First-principles data

half-Heusler HfCoSb [F-43m] / r2SCAN / vibrational entropy (50 K): 7.2 J/(mol K) / vibrational entropy (100 K): 29.1 J/(mol K) / vibrational entropy (200 K): 68.4 J/(mol K) / vibrational entropy (298 K): 95.7 J/(mol K) / vibrational entropy (600 K): 146.1 J/(mol K) / vibrational entropy (1000 K): 183.9 J/(mol K)